DFT results

Calculations on the (010) facet of orthorhombic titanium carbide Ti₄C₃ (space group Cmmm, orthorhombic) with r²SCAN (remark: on the Ti2C side of (010), next to Ti) yield a NH₃ dissociation barrier relative to the adsorbed molecule at the r2SCAN level of 0.50 eV, a r²SCAN transition state energy for dissociative chemisorption of NH₃ of -0.341 eV and a r2SCAN final-state (FS) energy of NH₃ split into neighbouring adsorbates of -2.75 eV.